Simulation summary

formula; symmetry; case; functional; result
AmI₃; #176; -; GGA-PBEsol; net magnetization 1.5 μB per atom
La₅Bi₂Th₃SbO₈Te; #99; temperature: 300; r2SCAN meta-GGA; lattice thermal conductivity along the c axis at 300 K (BTE, r2SCAN) 1.33 W/(m·K)
AcScPd₂Ga₂; #164; -; r2SCAN meta-GGA; "Ac 6d projected DOS at the Fermi level (states/eV per Ac atom) 0.71; Ac 5f projected DOS at the Fermi level (states/eV per Ac atom) 0.13; Sc 3d projected DOS at the Fermi level (states/eV per Sc atom) 0.82; Pd 4d projected DOS at the Fermi level (states/eV per Pd atom) 0.20; Ga 4s projected DOS at the Fermi level (states/eV per Ga atom) 0.023; Ga 4p projected DOS at the Fermi level (states/eV per Ga atom) 0.87"
LiYMg₂S₄; #10; -; r2SCAN shifted to the HSE06 gap; "computed optical absorption onset relative to Eg 1.34 eV; energy at which direct absorption first reaches 10 per micrometre 4.33 eV; direct optical absorption coefficient α at λ = 589 nm 0.00 per μm; ideal solar cell efficiency for a 0.5 μm thick absorber with direct absorption only 2.3 %"